Ti4GaAlN2 in P-6m2 by r²SCAN → mass density 5.06 g/cc, formation energy with respect to competing phases 0 meV/atom, cohesive energy 5.65 eV per atom, electronic density of states at the Fermi level N(E_F) 0.44 per eV per atom
MnRh2Se4 in C2/m by r2SCAN+rVV10 → mass density 7.04 g/cc, formation energy with respect to competing phases 29 meV/atom, cohesive energy 4.31 eV per atom
CaB2O4 in P63 by r²SCAN → mass density 3.34 g/cc, formation energy with respect to competing phases 29 meV/atom, cohesive energy 6.60 eV per atom [experiment: CaB2O4 (calciborite, Pccn): density = 2.87 g/cm³ (single crystal, X-ray density, X-ray diffraction)]
Tl3Ca2La3S8 in R-3m by r²SCAN → mass density 5.09 g/cc, formation energy with respect to competing phases 57 meV/atom, cohesive energy 4.73 eV per atom
SbOF in C2221 by PBE → mass density 4.79 g/cc, formation energy with respect to competing phases 150 meV/atom, cohesive energy 3.95 eV per atom
Tl2PtSnSe4 in I4/mcm by r2SCAN+rVV10 → mass density 7.97 g/cc, formation energy with respect to competing phases 54 meV/atom, cohesive energy 3.58 eV per atom
Mn7Pd9 in I4/mmm by r²SCAN → mass density 9.43 g/cc, formation energy with respect to competing phases -9 meV/atom, cohesive energy 4.24 eV per atom, electronic density of states at the Fermi level N(E_F) 0.25 per eV per atom
Ta3IrB4 in Pmmm, spin polarization neglected by PBE → mass density 14.69 g/cc, cohesive energy 7.78 eV per atom, electronic density of states at the Fermi level N(E_F) 0.51 per eV per atom